Computed values

Li2Sr3Sn5 (P4/mbm) was studied in r2SCAN meta-GGA, where its unit cell volume (20 atoms) equals 554.0 Å³.

LaZn3N3 (P63/mmc) was studied in HSE06 hybrid DFT, where its unit cell volume (14 atoms) equals 187.2 Å³.

La2B3C (Imm2) was studied in MS0, where its unit cell volume (Z = 2) equals 150.8 Å³.

Within r2SCAN meta-GGA, cubic perovskite RbHgF3 (Pm-3m) is found to have a unit cell volume (Z = 1) of 93.55 Å³ and a volume per atom of 18.71 Å³.

Pd7AuIn4 (P-6m2) was studied in r2SCAN meta-GGA, where its unit cell volume equals 204.2 Å³ and its number of formula units Z equals 1.

CdGa4Sb4S (R3m) was studied in HSE06+D3, where its unit cell volume (hexagonal axes, 30 atoms) equals 812.7 Å³.

beta-nickel diarsenide was studied in r2SCAN meta-GGA, where its unit cell volume (6 atoms) equals 97.56 Å³ and its volume per atom equals 16.26 Å³.

Within PBE+D3(BJ), sodium tetrabromogallate (NaGaBr4) (Cmcm) is found to have a unit cell volume (Z = 4) of 788.0 Å³.

In2Ga2S3Se3 (C2) was studied in DFT (PBEsol), where its unit cell volume equals 432.4 Å³ and its number of formula units Z equals 2.

ZrRuPdGa (I-4m2) was studied in r2SCAN meta-GGA, where its unit cell volume equals 126.6 Å³ and its number of formula units Z equals 2.

VAu2Ag6 (C2/m) was studied in r2SCAN meta-GGA (remark: not the ground state), where its unit cell volume (Z = 2) equals 309.9 Å³.

Within HSE06 hybrid DFT, La5YMo2O12 (P1) (remark: not the ground state) is found to have a unit cell volume of 317.3 Å³ and a number of atoms in the cell of 20.

SnSi3O8 (Immm) was studied in DFT (PBEsol), where its unit cell volume equals 430.0 Å³ and its number of formula units Z equals 4.

Within DFT (PBEsol), Ru2NiAl2 (I4mm) is found to have a unit cell volume (Z = 2) of 127.0 Å³.

Within PET-OMat-S (machine-learned potential), La2SSeH2 (P-3m1) is found to have a unit cell volume of 113.3 Å³ and a number of formula units Z of 1.

Within r²SCAN+rVV10, C22H18CuEr2N2O18 (P-1) is found to have a unit cell volume of 626.2 Å³ and a number of atoms in the cell of 63.

Within DFT (PBEsol), CoPdAu2Sn4 (C2/m) is found to have a unit cell volume (16 atoms) of 318.8 Å³.

Within r²SCAN+D3(BJ)-ATM, barium sulfate (BaSO4) (Pnma) is found to have a unit cell volume (24 atoms) of 344.4 Å³.

Within DFT (PBEsol), HfCo2P2 (P-3m1) is found to have a unit cell volume of 67.42 Å³ and a number of atoms in the cell of 5.

Ba3GeS4 (P4/mmm) was studied in PET-OMat-S (machine-learned potential), where its unit cell volume (Z = 1) equals 247.8 Å³ and its volume per atom equals 30.97 Å³.

ScIn3N4 (Pm-3m) was studied in LAK, where its unit cell volume equals 101.6 Å³, its number of formula units Z equals 1 and its volume per atom equals 12.70 Å³.

NiFeS4 (P21/c) was studied in r2SCAN meta-GGA, where its unit cell volume (Z = 2) equals 170.2 Å³.

Sn3GeO8 (Pmm2) was studied in DFT (PBE), where its unit cell volume equals 286.0 Å³ and its number of atoms in the cell equals 24.

FeCo2PtNi4 (P-4m2) was studied in EAM (force field), where its unit cell volume (Z = 1) equals 90.29 Å³.